We ran r²SCAN shifted to the HSE06 gap on LiGdO2 (P21/c) and found that its index of refraction for b-polarized light (589 nm) is 1.89, its n(589 nm) nearly ⊥ bc is 1.89 and its n(589 nm) at 10° from c is 1.92. When C10H10F2N6O6 (P21/c) is calculated with r²SCAN+rVV10 shifted to the HSE06 gap, the n(589 nm) at 38° from c is 1.47, the principal refractive index at 589 nm (34° from a) is 1.82 and the index of refraction for b-polarized light (589 nm) is 2.06. We ran r²SCAN shifted to the HSE06 gap on K3RuO4F (I4/mcm) and found that its n(E ⊥ c) at 589 nm is 1.83 and its refractive index nc at 589 nm is 1.90. When Mg2CdZnS4 (I-42m) is calculated with r²SCAN shifted to the HSE06 gap, the n(E ⊥ c) at 589 nm is 2.21 and the refractive index nc at 589 nm is 2.19. We ran r²SCAN shifted to the HSE06 gap on K3LiPb2O6 (C2/m) and found that its n(589 nm, E ⊥ ab) is 2.00, its index of refraction for b-polarized light (589 nm) is 2.10 and its refractive index at 589 nm for light polarized along a is 2.10. When Cs2MgGeS4 (Fddd) is calculated with r²SCAN+rVV10 shifted to the HSE06 gap, the refractive index at 589 nm for light polarized along a is 2.03, the index of refraction for b-polarized light (589 nm) is 1.97 and the refractive index nc at 589 nm is 1.96. When K2SrZn2H8 (R-3m) is calculated with r²SCAN shifted to the HSE06 gap, the n(E ⊥ c) at 589 nm is 1.90 and the refractive index nc at 589 nm is 1.85. We ran r²SCAN+rVV10 shifted to the HSE06 gap on Li(NH3)2Br (C2/c) and found that its index of refraction for b-polarized light (589 nm) is 1.56, its principal refractive index at 589 nm (13° from a) is 1.58 and its n(589 nm) at 23° from c is 1.59. We ran r²SCAN+U shifted to the HSE06 gap on MnInTeO6 (Pc) and found that its principal refractive index at 589 nm (44° from a) is 2.19, its index of refraction for b-polarized light (589 nm) is 2.23 and its n(589 nm) at 19° from c is 2.30. We ran r²SCAN shifted to the HSE06 gap on Mg2CoN2 (C2/m) and found that its n(589 nm) at 15° from c is 2.94, its index of refraction for b-polarized light (589 nm) is 2.95 and its principal refractive index at 589 nm (45° from a) is 3.47. When K3Sr(PO4)2 (C2/m) is calculated with r²SCAN shifted to the HSE06 gap, the principal refractive index at 589 nm (32° from a) is 0.94, the index of refraction for b-polarized light (589 nm) is 1.58 and the n(589 nm) at 26° from c is 1.62. We ran r²SCAN shifted to the HSE06 gap on CsLu2F8 (Cmmm) and found that its refractive index at 589 nm for light polarized along a is 1.51, its index of refraction for b-polarized light (589 nm) is 1.51 and its refractive index nc at 589 nm is 1.72. When GeS2 (I-42d) is calculated with r²SCAN shifted to the HSE06 gap, the n(E ⊥ c) at 589 nm is 2.48 and the refractive index nc at 589 nm is 2.40. In experiments on GeS2 (amorphous), the refractive index is 2.1635 (at 532 nm) and the refractive index is 2.2 (at 589 nm). We ran r²SCAN+U shifted to the HSE06 gap on Li5FeF8 (Cmmm) and found that its refractive index at 589 nm for light polarized along a is 1.44, its index of refraction for b-polarized light (589 nm) is 1.44 and its refractive index nc at 589 nm is 1.46. When TlMnTiTe3 (P21/m) is calculated with r²SCAN+rVV10 shifted to the HSE06 gap, the index of refraction for b-polarized light (589 nm) is 3.63, the principal refractive index at 589 nm (24° from a) is 3.51 and the n(589 nm) at 38° from c is 3.82. We ran r²SCAN shifted to the HSE06 gap on Na2ZnSi2O6 (C2/c) and found that its n(589 nm) at 27° from c is 1.55, its principal refractive index at 589 nm (29° from a) is 1.56 and its index of refraction for b-polarized light (589 nm) is 1.57. When Tl2BaP4O12 (I-4) is calculated with r²SCAN shifted to the HSE06 gap, the n(E ⊥ c) at 589 nm is 1.71 and the refractive index nc at 589 nm is 1.74. We ran r²SCAN+rVV10 shifted to the HSE06 gap on ZnSnSbP (Cc) and found that its n(589 nm) at 3° from c is 4.35, its n(589 nm) nearly ⊥ bc is 4.49 and its index of refraction for b-polarized light (589 nm) is 4.81. We ran r²SCAN shifted to the HSE06 gap on LiAg3F4 (Pmn21) and found that its refractive index at 589 nm for light polarized along a is 1.85, its index of refraction for b-polarized light (589 nm) is 1.76 and its refractive index nc at 589 nm is 1.83. When FeTaO4 (Pnc2) is calculated with r²SCAN+U shifted to the HSE06 gap, the refractive index at 589 nm for light polarized along a is 2.36, the index of refraction for b-polarized light (589 nm) is 2.36 and the refractive index nc at 589 nm is 2.26. We ran r²SCAN+U shifted to the HSE06 gap on Mn2OCl2 (Fddd) and found that its refractive index at 589 nm for light polarized along a is 1.96, its index of refraction for b-polarized light (589 nm) is 1.98 and its refractive index nc at 589 nm is 1.96. When Na5YW4O16 (I41/a) is calculated with r²SCAN shifted to the HSE06 gap, the n(E ⊥ c) at 589 nm is 1.86 and the refractive index nc at 589 nm is 1.87. We ran r²SCAN shifted to the HSE06 gap on Cu2Nb8O21 (C2/m) and found that its index of refraction for b-polarized light (589 nm) is 2.66, its n(589 nm) nearly ⊥ bc is 2.81 and its n(589 nm) at 8° from c is 3.25. We ran r²SCAN shifted to the HSE06 gap + SOC on BiGaZrO5 (C2/c) and found that its n(589 nm) at 17° from c is 2.27, its index of refraction for b-polarized light (589 nm) is 2.38 and its principal refractive index at 589 nm (40° from a) is 2.40. We ran r²SCAN shifted to the HSE06 gap + SOC on BiAsO3 (P21/c) and found that its n(589 nm) at 52° from c is 2.32, its principal refractive index at 589 nm (15° from a) is 2.38 and its index of refraction for b-polarized light (589 nm) is 2.40. When Na2CeGeSe4 (P2/m) is calculated with r²SCAN+rVV10 shifted to the HSE06 gap, the n(589 nm) nearly ⊥ ab is 2.90, the principal refractive index at 589 nm (3° from a) is 3.24 and the index of refraction for b-polarized light (589 nm) is 3.45. When C10H15NO3 (P21) is calculated with r²SCAN+rVV10 shifted to the HSE06 gap, the principal refractive index at 589 nm (12° from a) is 1.61, the n(589 nm) at 21° from c is 1.67 and the index of refraction for b-polarized light (589 nm) is 1.69. We ran r²SCAN+U shifted to the HSE06 gap on Li2NiO3 (C2/m) and found that its n(589 nm, E ⊥ ab) is 2.57, its index of refraction for b-polarized light (589 nm) is 2.85 and its refractive index at 589 nm for light polarized along a is 2.87. When CsKReF6 (P-31c) is calculated with r²SCAN shifted to the HSE06 gap, the n(E ⊥ c) at 589 nm is 1.44 and the refractive index nc at 589 nm is 1.43. We ran r²SCAN shifted to the HSE06 gap on Sr2Sn3O8 (P63mc) and found that its n(E ⊥ c) at 589 nm is 1.86 and its refractive index nc at 589 nm is 1.79. We ran r²SCAN+rVV10 shifted to the HSE06 gap on InGaF4 (C2/c) and found that its index of refraction for b-polarized light (589 nm) is 1.66, its n(589 nm) at 24° from c is 1.67 and its principal refractive index at 589 nm (47° from a) is 1.71. We ran r²SCAN shifted to the HSE06 gap on Ba2H3At (P-3m1) and found that its n(E ⊥ c) at 589 nm is 2.21 and its refractive index nc at 589 nm is 2.18.